{"compound": "Mg6Sn2Ge", "space_group": "P-3m1", "method": "r²SCAN", "bulk modulus [GPa]": 49}
{"compound": "B6P5Sb", "space_group": "Cm", "system": "Ge substituting for P (site 4 of 5), 1 in 10", "method": "GGA-PBEsol", "substitution energy [eV]": 1.78}
{"compound": "Ag13In2", "space_group": "P-1", "method": "r²SCAN", "calculated band gap [eV]": 0.00}
{"compound": "bixbyite In2O3", "space_group": "Ia-3", "system": "N on O's site next to Zn on In's site", "method": "HSE", "remark": "at or just beyond a band edge in HSE06", "transition level above valence band (-1/-2) [eV]": 2.77, "transition level below conduction band (-1/-2) [eV]": -0.17}